{"formula": "barium zirconium oxide", "sg": "R-3c", "xc": "r²SCAN", "energy separation between the two highest valence bands [eV]": 0.00}
{"formula": "Ag2Tl2GeTe4", "sg": "Fmm2", "xc": "r2SCAN+rVV10", "energy separation between the two highest valence bands [eV]": 0.25}
{"formula": "RhSbF6", "sg": "Fm-3m", "xc": "r²SCAN", "energy separation between the two highest valence bands [eV]": 0.00}
{"formula": "Cs2Al2O9P2", "sg": "P-1", "xc": "r²SCAN", "energy separation between the two highest valence bands [eV]": 0.00}
{"formula": "C8H18I4Si2", "sg": "P-1", "xc": "r2SCAN+rVV10", "energy separation between the two highest valence bands [eV]": 0.48}
{"formula": "ZnAu2F8", "sg": "P4/mcc", "xc": "r²SCAN", "energy separation between the two highest valence bands [eV]": 0.00}
{"formula": "GaLiRb2Br6", "sg": "Fm-3m", "xc": "r2SCAN+rVV10", "energy separation between the two highest valence bands [eV]": 0.00}
{"formula": "Ba2NF", "sg": "R-3m", "xc": "r²SCAN", "energy separation between the two highest valence bands [eV]": 0.10}
{"formula": "CsK2ZnH5", "sg": "I4/mcm", "xc": "r²SCAN", "energy separation between the two highest valence bands [eV]": 0.92}
{"formula": "BaSeS2", "sg": "P-421m", "xc": "r2SCAN+rVV10", "energy separation between the two highest valence bands [eV]": 0.00}
{"formula": "AlSr3P3", "sg": "Cmce", "xc": "r2SCAN+rVV10", "energy separation between the two highest valence bands [eV]": 0.00}
{"formula": "MgSrBaS3", "sg": "Pnma", "xc": "r2SCAN+rVV10", "energy separation between the two highest valence bands [eV]": 0.05}
{"formula": "β-barium aluminum pentafluoride", "xc": "r²SCAN", "energy separation between the two highest valence bands [eV]": 0.00}
{"formula": "zirconium bis(monohydrogen orthophosphate)", "sg": "I4_1cd", "xc": "r²SCAN", "energy separation between the two highest valence bands [eV]": 0.00}
{"formula": "Ga2SrAs2", "sg": "P6_3/mmc", "xc": "r²SCAN", "energy separation between the two highest valence bands [eV]": 1.14}
{"formula": "C9H3N3", "sg": "P21", "xc": "r2SCAN+rVV10", "energy separation between the two highest valence bands [eV]": 0.00}